First-principles data

When ScRuSb in P-62m is calculated with r²SCAN, the interband ε2 (0.5 eV) is 9.3, the interband ε2 (0.75 eV) is 24, the interband ε2 (1 eV) is 18, the interband ε2 (1.25 eV) is 18, the interband ε2 (1.5 eV) is 18 and the interband ε2 (2 eV) is 17.
When a Nb3Ga2/diamond(001) Schottky junction is calculated with r²SCAN, the interface energy is 4.41 J/m².
We ran AMSET without the carriers' screening of phonons (r2SCAN's bands fitted to HSE06's, with spin-orbit coupling) on InS2Y in #166 (temperature: 600, bands: hse06, carriers: holes, doping: 19) and found that its mobility of holes at 600 K by AMSET is 19 cm²/(V s), its mobility of holes at 600 K by AMSET along the second-best axis is 11 cm²/(V s), its share of polar phonons in the pure crystal's scattering of holes at 600 K is 97 %, its rate at which polar phonons scatter holes in the pure crystal at 600 K is 286.5 per ps, its mobility with 10¹⁹ holes per cm³ at 600 K by AMSET is 18 cm²/(V s) and its conductivity with 10¹⁹ holes per cm³ at 600 K by AMSET is 29 S/cm.
When Mg3TiAu4 in Pmmm is calculated with r²SCAN, the formation energy is -0.6 eV per atom.
When Al4SiO8 in C2/m is calculated with DD-RSH-CAM, the calculated band gap is 8.9 eV. Experiment gives Al4SiO8 (mullite, Pbam) a band gap of 7.7 eV (single crystal, 2:1-mullite).
We ran r2SCAN+rVV10 on Cr2InTe8V2 in #44 and found that its magnetisation is 0.29 T and its spin polarisation at Fermi level is 68 %.
We ran r²SCAN on FH2RbSr in #123 and found that its mean Bader charge (Rb) is 0.85 e, its mean Bader charge (Sr) is 1.57 e, its mean Bader charge (H) is -0.77 e and its mean Bader charge (F) is -0.88 e.
When Zr2Co3Pt in R-3m is calculated with r²SCAN, the electrons per atom (filled shells, Zr 4d) is 3.1, the band centre from the Fermi level (filled shells, Zr 4d) is -2.66 eV, the electrons per atom (filled shells, Co 3d) is 7.7, the band centre from the Fermi level (filled shells, Co 3d) is -2.61 eV, the electrons per atom (filled shells, Pt 5d) is 8.9 and the band centre from the Fermi level (filled shells, Pt 5d) is -4.46 eV.